With DFT-r2SCAN, we obtain for τ-H2O8P2Zr a gap slope with pressure of 74.6 meV/GPa, a calculated gap slope with log volume of -5.12 eV, a calculated least direct gap slope with log volume of -5.38 eV and a hydrostatic bulk modulus of 68.6 GPa.
Calculations on ordered Hg0.25Zn0.75Te [R3m] with DFT-HSE06 yield a lattice constant a of 4.417 Å, a lattice constant c of 43.39 Å, a density of 6.164 g/cm³ and a mean distance to the nearest neighbour of 2.680 Å.
Calculations on Al2MgO4 spinel [Fd-3m] (+0.8% uniaxial strain along [110]) with PET-MAD-S 1.6 (machine-learned potential) yield an energy relative to the unstrained cell of 0.484 meV/atom and a uniaxial stress, positive in tension of 2.118 GPa.
With r2SCAN+rVV10, we obtain for Ru(0001) on LaScO3(100) (orthorhombic perovskite structure) a spacing of 1.62 Å.
With DFT-r2SCAN, we obtain for MgMnSn [P4/nmm] a density of 5.23 g/cm³, an energy above competing phases of -6 meV/atom, a cohesive energy of 2.90 eV/atom and a states at Fermi level of 0.35 per eV per atom.
With DFT-r2SCAN, we obtain for La2IrPd3As4 [P-4m2] a mean Bader basin volume (La) of 21.4 Å³, a mean Bader basin volume (Ir) of 21.6 Å³, a mean Bader basin volume (Pd) of 18.4 Å³ and a mean Bader basin volume (As) of 18.7 Å³.
With DFT-r2SCAN, we obtain for HfO6Rb2U [Fm-3m] a volume of 14.9 Å³ per atom.
Calculations on C10Cs [Im-3] with DFT-r2SCAN yield a field gradient Vzz (Cs) of 6.57 ×10²¹ V/m², a field gradient's asymmetry (Cs) of 0.91, a quadrupole coupling size (Cs) of 0.545 MHz and a highest NQR line (Cs) of 0.106 MHz.
Calculations on F6NiSrZn [P-31c] with r2SCAN+U yield a highest phonon frequency of 482 cm-1, a highest longitudinal phonon frequency at gamma of 482 cm-1, a mean phonon frequency of 249 cm-1, a Debye temperature of the mean phonon frequency of 477 K, a widest phonon gap of 21 cm-1 and a zero point energy of 46.2 meV/atom.
With r2SCAN+rVV10, we obtain for the (10-14) surface of Ba2TeS [R-3m] a surface semilocal ionisation energy of 4.35 eV and a surface semilocal electron affinity of 2.48 eV.
With DFT-r2SCAN, we obtain for the (31-1) Co3In2O8 surface [C2/m] (top layer 2 O, then Co) a moment within spheres of topmost atoms (Co) of 1.87 μB.
Calculations on Pd3Cu3Al2 [Pmmm] with DFT-r2SCAN yield a permittivity at 633 nm (ε1) of -8.9 and a permittivity at 633 nm (ε2) of 17.
With DFT-r2SCAN, we obtain for BaLi2S2 [I4/mmm] a hole mass (in the ab plane) of 2.4 m_e and a hole mass (along c) of 0.49 m_e.
Calculations on the F_i–B_Ge center in zinc-blende Si0.5Ge0.5 (an ordered alloy) with DFT-HSE06 (remark: B_Ge–F_i can rearrange into a lower defect) yield a metastable transition level above valence band (-1/-2) of 0.55 eV and a metastable transition level below conduction band (-1/-2) of 0.54 eV.
With DFT-r2SCAN, we obtain for Ba3Pd2Sn7 [Cmmm] a mean Bader charge (Ba) of 1.21 e, a mean Bader charge (Pd) of -0.87 e and a mean Bader charge (Sn) of -0.27 e.
With DFT-PBEsol, we obtain for Hf3PdSb2Zr3 [P-62m] (+3% biaxial strain in the (0001) plane) a density of states within about 0.2 eV of the Fermi level of 0.551 states/eV per atom, an energy relative to the unstrained cell of 26.36 meV/atom and a mean in-plane stress, positive in tension of 6.571 GPa.